Simulation summary

With HSE06, we obtain for Cu2GeS3 [Imm2] a min. optical phonon freq. at Γ (imag. as negative) of 68.98 1/cm. Calculations on MgSb2Se4 [Cmc2_1] with HSE06 yield a calculated Eg^dir of 1.75 eV, a calculated E_gap with SO coupling of 1.53 eV and a calculated SOC-corrected minimum direct gap of 1.67 eV. With r2SCAN, we obtain for SmCu4P2 [P42/mnm] an incompressibility of 129 GPa. Calculations on the cubic NaCl(100)/tetragonal PtS(101) heterojunction with r²SCAN+rVV10 with HSE06 band edges yield a band offset VBM(NaCl) − VBM(PtS) of -3.34 eV and a band offset CBM(NaCl) − CBM(PtS) of 1.78 eV.